DFT (PBEsol) predicts that Zr5AgIn4 (P4/mmm) has a volume of the conventional unit cell of 207.9 Å³ and a number of formula units Z of 1.
DFT (PBEsol) predicts that Zn3CdS2SeTe (Cm) has a unit-cell volume of 749.9 Å³ and a number of formula units Z of 4.
HISS gives PbGe9 (I-4m2) a unit cell volume (20 atoms) of 479.0 Å³.
rev-vdW-DF2 predicts that CdGe2ZnO4 (Imm2) has a conventional cell volume of 228.9 Å³ and a number of formula units Z of 2.